According to r²SCAN+rVV10, CdCa2Se3 (P3m1, No. 156) has a volume of the unit cell (6 atoms) of 195.5 Å³. According to PET-OMat-S (machine-learned potential), AlMnLa2O6 (P4/mmm, No. 123) has a volume of the unit cell (Z = 1) of 116.4 Å³ and a volume per atom of 11.64 Å³. According to PET-OMat-S (machine-learned potential), chalcopyrite MgSiN2 has a volume of the unit cell of 173.0 Å³ and a number of formula units Z of 4. According to PET-MAD-S 1.6 (machine-learned potential), ZnCd4STe4 (C2, No. 5) has a volume of the unit cell of 633.9 Å³ and a number of atoms in the cell of 20. According to r²SCAN+rVV10, Bi2MnSe4 (C2/m) has a volume of the unit cell (28 atoms) of 739.2 Å³. According to r²SCAN+U+rVV10, VSn3O5 (P21/c, No. 14) has a volume of the unit cell (72 atoms) of 1114 Å³. According to BEEF-vdW, Pt2RbCsFr2H4 (Amm2, No. 38) has a volume of the unit cell (20 atoms) of 568.9 Å³ and a volume per atom of 28.45 Å³. At the PET-OMAD-S (machine-learned potential) level, Al2Ir (P-62m, No. 189) shows a volume of the unit cell of 128.9 Å³ and a number of formula units Z of 3. According to r²SCAN, CdZnGeS4 (I-4) has a volume of the unit cell (Z = 2) of 313.2 Å³. According to LDA, Au2RbCsO4 (Amm2, No. 38) (remark: doubtful: it relaxed to a cell whose proportions differ from the given one's by over 8%) has a volume of the unit cell (16 atoms) of 329.9 Å³. At the r²SCAN level, Rh2NiSc3 (P4/mmm, No. 123) shows a volume of the unit cell (6 atoms) of 97.50 Å³. At the r²SCAN level, Pt5Fe (P4/mmm, No. 123) (remark: doubtful) shows a volume of the unit cell (Z = 1) of 89.21 Å³ and a volume per atom of 14.87 Å³. At the GGA-PBEsol level, In2Zn4Zr3 (C2/m, No. 12) shows a volume of the unit cell of 327.6 Å³ and a number of atoms in the cell of 18. At the GGA-PBEsol level, Pb2AuCuSm2 (P3m1, No. 156) shows a volume of the unit cell (Z = 1) of 142.0 Å³ and a volume per atom of 23.67 Å³. According to HSE06+D3, C2H4N2S2 (P21/c, No. 14) has a volume of the unit cell (Z = 2) of 251.2 Å³. According to revPBE+D3, Mo2Ag2O7 (P-1, No. 2) has a volume of the unit cell of 297.7 Å³, a number of formula units Z of 2 and a volume per atom of 13.53 Å³. At the r²SCAN level, ZnSn3O4 (Cmmm, No. 65) shows a volume of the unit cell (16 atoms) of 227.6 Å³ and a volume per atom of 14.22 Å³. At the GGA-PBEsol level, SiO2 (Ima2, No. 46) shows a volume of the unit cell (Z = 8) of 437.0 Å³ and a volume per atom of 18.21 Å³. At the GGA-PBE level, SnBa3N (P4/mmm, No. 123) shows a volume of the unit cell of 342.6 Å³ and a number of atoms in the cell of 10. According to r²SCAN, CuMn4Ti5 (P4/mmm, No. 123) (remark: doubtful) has a volume of the unit cell of 137.8 Å³ and a number of atoms in the cell of 10. At the GGA-PBE level, Hg8Se2Te3S3 (Pm, No. 6) shows a volume of the unit cell of 504.5 Å³ and a number of formula units Z of 1. At the r²SCAN level, MnCdSe2 (Pm, No. 6) shows a volume of the unit cell (4 atoms) of 108.0 Å³. According to r²SCAN, Pu3ZnK2O12 (P-1, No. 2) has a volume of the unit cell (Z = 1) of 311.0 Å³ and a volume per atom of 17.28 Å³. According to r²SCAN+U, Ta2MoO6 (P2/m) has a volume of the unit cell of 214.2 Å³ and a number of formula units Z of 2. According to r²SCAN, ZnRhTa (Cmcm, No. 63) has a volume of the unit cell of 357.6 Å³ and a number of formula units Z of 8. At the GGA-PBEsol level, RbICl2 (P63/mmc, No. 194) shows a volume of the unit cell (Z = 2) of 366.7 Å³. According to r²SCAN+rVV10, Ta2B2O11C2 (Amm2, No. 38) has a volume of the unit cell (Z = 2) of 599.4 Å³. At the GGA-PBE level, ZnHgTe2 (P-4m2, No. 115) shows a volume of the unit cell (4 atoms) of 131.1 Å³. At the GGA-PBEsol level, Hf3WO8 (C222) shows a volume of the unit cell (24 atoms) of 322.4 Å³ and a volume per atom of 13.43 Å³. According to r²SCAN0, yttrium iron garnet (Fe5Y3O12) has a volume of the unit cell of 1874 Å³ and a number of formula units Z of 8. At the MACE-MPA-0 (machine-learned potential) level, CaBa3Si2O9 (P-3m1, No. 164) shows a volume of the unit cell of 197.2 Å³, a number of formula units Z of 1 and a volume per atom of 13.15 Å³. According to GGA-PBEsol, Mn4Be3S6Se (R3m) has a volume of the unit cell (hexagonal axes) of 753.5 Å³ and a number of formula units Z of 3.